Calculated properties

compound; space group; case; functional; result
Cu2SnTe3; Imm2, No. 44; -; DFT-r2SCAN; softest optical mode frequency at q = 0 (negative if unstable) 47.74 cm^-1
KTiVBr6; C2/c; -; r2SCAN+U+rVV10; "principal component of the electric field gradient at the potassium site -0.83 ×10²¹ V/m²; (Vxx − Vyy)/Vzz at the K site 0.26; modulus of the potassium nuclear quadrupole coupling e²Qq/h 1.22 MHz; highest NQR transition frequency for K 0.615 MHz; principal component of the electric field gradient at the titanium site 8.69 ×10²¹ V/m²; (Vxx − Vyy)/Vzz at the Ti site 0.23"
MoCoB; I4/mcm; random alloy; DFT-r2SCAN; "alloy mixing energy E_mix 120.4 meV atom⁻¹; Ω (regular solution model) 0.723 eV per shared site; total spin moment per atom 0.40 μ_B/atom; ρ 8.74 g/cm^3; volume expansion relative to Vegard's rule 2.2 %"
LaY6Al2; C2/m, No. 12; -; DFT-r2SCAN; compression modulus 45 GPa